Computed values

MnSO4 (I4_1/a)
functional: r²SCAN+U
unit cell volume (24 atoms): 258.2 Å³

AuSb2 (Pnnm)
functional: r²SCAN+rVV10
unit cell volume: 156.8 Å³
number of formula units Z: 2

Rb3CePr2S6 (C2/m)
functional: r²SCAN+rVV10
unit cell volume (Z = 2): 709.7 Å³

CsPb2Cl5 (Cmmm)
functional: r²SCAN+rVV10
unit cell volume: 536.0 Å³
number of formula units Z: 2

LaAu4Ga3 (P4/mmm)
functional: HISS
unit cell volume: 160.4 Å³
number of formula units Z: 1

Ru2Ge (Fm-3m)
functional: DFT (LDA)
unit cell volume: 180.0 Å³
number of formula units Z: 4

MgCo4Ge6 (I-42m)
functional: DFT-PBEsol
unit cell volume: 317.6 Å³
number of atoms in the cell: 22
volume per atom: 14.44 Å³

Cs2MgSiS4 (I-42m)
functional: r²SCAN+D3(BJ)-ATM+SOC
unit cell volume: 447.9 Å³
number of formula units Z: 2
volume per atom: 27.99 Å³

Rb2GeCl5Br (I4mm)
functional: B3PW91
unit cell volume (18 atoms): 557.3 Å³

Lu2MnCo2 (Immm)
functional: DFT-PBEsol
unit cell volume (10 atoms): 160.4 Å³
volume per atom: 16.04 Å³

SnGeSi4O12 (C2)
functional: DFT-PBE
unit cell volume: 511.0 Å³
number of atoms in the cell: 36

SrZn2Ge2 (P-3m1)
functional: HSE12
unit cell volume (5 atoms): 115.9 Å³
volume per atom: 23.17 Å³